Sr2TiBiO6 in No. 225 by DFT (LDA) => unit cell volume (40 atoms) 543.6 Å³
walstromite (BaCa2Si3O9) by DFT-r2SCAN => unit cell volume (30 atoms) 398.7 Å³
AlCu in No. 187 by DFT-PBE => unit cell volume 27.54 Å³, number of formula units Z 1
Ag3BiSe4 in Pmm2 by DFT-PBEsol => unit cell volume 219.3 Å³, number of formula units Z 1
Cs3TlV2O6F2 in No. 164 by BEEF-vdW => unit cell volume (Z = 1) 330.5 Å³
Al4AsP3 in P-43m by revPBE+D3(BJ) => unit cell volume 163.8 Å³, number of formula units Z 1, volume per atom 20.47 Å³
Zr2VC3 in No. 164 by WC => unit cell volume (6 atoms) 68.25 Å³
HfZr2NbN4 in No. 47 by BEEF-vdW => unit cell volume (8 atoms) 94.01 Å³
MgIrAl5 in No. 123 by DFT-r2SCAN => unit cell volume (7 atoms) 118.6 Å³
Sn3SiGe2N8 in No. 8 by SevenNet-l3i5+D3(BJ) (machine-learned potential) => unit cell volume 320.9 Å³, number of formula units Z 2
Mo2RhNi in No. 123 by PET-OMAD-S (machine-learned potential) => unit cell volume 54.10 Å³, number of formula units Z 1
WCu5 in No. 182 by EAM (force field) => unit cell volume 150.0 Å³, number of formula units Z 2, volume per atom 12.50 Å³